{"compound": "KScO2", "space_group": "R-3m", "system": "(10-14) surface", "method": "HSE06, as a correction to r2SCAN", "HSE06 ionization potential of the most stable surface [eV]": 4.93, "surface HSE06 electron affinity [eV]": -0.44}